Computed values

When HP-potassium triborate (C2/c) (T/K = 300) is calculated with r²SCAN, the median speed of the phonons responsible for heat conduction along the hardest heat-flow direction is 1.4 km/s and the median lifetime of the phonons responsible for heat conduction along the hardest heat-flow direction is 1.5 ps.
We ran r2SCAN+rVV10 on Al₄(P₂S₆)₃ (C2) (T/K = 600) and found that its median speed of the phonons responsible for heat conduction along the hardest heat-flow direction is 2.2 km/s and its median lifetime of the phonons responsible for heat conduction along the hardest heat-flow direction is 15 ps.
When Zn₂MnPd₂O₈ (C2/m) (T/K = 300) is calculated with r²SCAN, the median speed of heat-carrying phonons along the highest-κ direction is 3.1 km/s and the median τ of heat-carrying phonons along the κ_max direction is 26 ps.
We ran r²SCAN on alpha-gallium orthophosphate (P3₁21) (T/K = 300) and found that its κ-weighted median phonon speed is 2.8 km/s.
When PtGeS₄ (C2/m) (T/K = 600) is calculated with r2SCAN+rVV10, the median speed of the phonons responsible for heat conduction along the hardest heat-flow direction is 1.5 km/s and the median lifetime of the phonons responsible for heat conduction along the hardest heat-flow direction is 49 ps.
We ran r²SCAN on BaCu₂O₃ (Cmmm) (T/K = 300) and found that its median speed of the phonons responsible for heat conduction along the hardest heat-flow direction is 1.8 km/s and its median lifetime of the phonons responsible for heat conduction along the hardest heat-flow direction is 9.5 ps.
We ran r²SCAN on SrTb₂S₄ (Pnma) (T/K = 300) and found that its median speed of the phonons responsible for heat conduction along the hardest heat-flow direction is 1.5 km/s and its median lifetime of the phonons responsible for heat conduction along the hardest heat-flow direction is 13 ps.
When RbGeIO₆ (P312) (T/K = 600) is calculated with r²SCAN, the median speed of the phonons responsible for heat conduction along the hardest heat-flow direction is 1.7 km/s and the median lifetime of the phonons responsible for heat conduction along the hardest heat-flow direction is 5.3 ps.
We ran r²SCAN on AgPtO₂ (P2/m) (T/K = 300) and found that its median speed of heat-carrying phonons along the highest-κ direction is 2.6 km/s and its median τ of heat-carrying phonons along the κ_max direction is 7.8 ps.
We ran r²SCAN on CaSc₂S₄ (Pnma) (T/K = 300) and found that its median speed of the phonons responsible for heat conduction along the hardest heat-flow direction is 2.1 km/s and its median lifetime of the phonons responsible for heat conduction along the hardest heat-flow direction is 5.8 ps.
We ran r2SCAN+rVV10 on GaIrS₃ (P2₁/m) (T/K = 600) and found that its median speed of heat-carrying phonons along the highest-κ direction is 2.4 km/s and its median τ of heat-carrying phonons along the κ_max direction is 14 ps.
When SiNF (Pmn21) (at 300 K) is calculated with r2SCAN+rVV10, the median speed of heat-carrying phonons along the highest-κ direction is 4.9 km/s and the median τ of heat-carrying phonons along the κ_max direction is 4.6 ps.
When D022 niobium trialuminide (I4/mmm) (T/K = 600) is calculated with r²SCAN, the median speed of heat-carrying phonons along the highest-κ direction is 2.8 km/s and the median τ of heat-carrying phonons along the κ_max direction is 4.5 ps.
We ran r²SCAN on NaInO2 (R-3m) (at 300 K) and found that its median speed of heat-carrying phonons along the highest-κ direction is 2.7 km/s and its median τ of heat-carrying phonons along the κ_max direction is 7.1 ps.
We ran r2SCAN+rVV10 on K₂VAs₂ (Ibam) (T/K = 300) and found that its median speed of the phonons responsible for heat conduction along the hardest heat-flow direction is 1.2 km/s and its median lifetime of the phonons responsible for heat conduction along the hardest heat-flow direction is 5.8 ps.
We ran r2SCAN+rVV10 on BiSiTe₃ (P-31m) (T/K = 300) and found that its median speed of heat-carrying phonons along the highest-κ direction is 1.1 km/s and its median τ of heat-carrying phonons along the κ_max direction is 28 ps.
We ran r2SCAN+rVV10 on 3R-molybdenum diselenide (T/K = 600) and found that its median speed of the phonons responsible for heat conduction along the hardest heat-flow direction is 1.3 km/s and its median lifetime of the phonons responsible for heat conduction along the hardest heat-flow direction is 53 ps.
We ran r²SCAN on La₂Ti₂O₇ (lanthanum dititanate) (P2₁) (T/K = 300) and found that its median speed of heat-carrying phonons along the highest-κ direction is 1.9 km/s and its median τ of heat-carrying phonons along the κ_max direction is 1.7 ps.
We ran r²SCAN on KIn(TeO₃)₂ (Pnma) (T/K = 300) and found that its median speed of heat-carrying phonons along the highest-κ direction is 1.7 km/s and its median τ of heat-carrying phonons along the κ_max direction is 5.6 ps.
When scacchite (MnCl2) (R-3m) (at 300 K) is calculated with r2SCAN+U+rVV10, the median speed of heat-carrying phonons along the highest-κ direction is 2.2 km/s and the median τ of heat-carrying phonons along the κ_max direction is 4.6 ps.
We ran r2SCAN+rVV10 on KAmSe₄ (P4/nbm) (T/K = 300) and found that its median speed of heat-carrying phonons along the highest-κ direction is 1.4 km/s and its median τ of heat-carrying phonons along the κ_max direction is 9.7 ps.
When ZrP₂Se₆ (R3) (T/K = 600) is calculated with r2SCAN+rVV10, the median speed of heat-carrying phonons along the highest-κ direction is 1.4 km/s and the median τ of heat-carrying phonons along the κ_max direction is 7.5 ps.
When BaY2Se4 (Pnma) (at 600 K) is calculated with r2SCAN+rVV10, the median speed of heat-carrying phonons along the highest-κ direction is 1.4 km/s and the median τ of heat-carrying phonons along the κ_max direction is 4.2 ps.
When CaRh₃B₂ (P6/mmm) (T/K = 300) is calculated with r²SCAN, the median speed of the phonons responsible for heat conduction along the hardest heat-flow direction is 2.0 km/s and the median lifetime of the phonons responsible for heat conduction along the hardest heat-flow direction is 11 ps.